Computed values

compound  space group  system  method  result
GaAl2B2N5  Imm2  at 8 GPa  r²SCAN  volume 8.4 Å³ per atom
Mo3N8W  P-6m2, hexagonal  -  r2SCAN, harmonic  lowest optical phonon at Γ (negative if imaginary) by r2SCAN 95 cm⁻¹; highest phonon at Γ without the LO shift by r2SCAN 1125 cm⁻¹; lowest phonon among the waves that double the cell (negative if imaginary) by r2SCAN 50 cm⁻¹; most imaginary phonon (negative, or 0 if there is none) by r2SCAN 0 cm⁻¹; top of the phonon spectrum by r2SCAN 1125 cm⁻¹; mean phonon frequency by r2SCAN 545 cm⁻¹
Cd3Mg2Se2Te3  I-4m2, tetragonal  -  GGA-PBEsol  lowest optical phonon at the zone centre (negative if imaginary) 31.95 cm⁻¹
2H-tungsten disulfide  P63/mmc, hexagonal  nearest-neighbor Nb_W–v_W pair  HSE06  net spin moment (charge -1) 0 μB; net spin moment (charge -2) 1 μB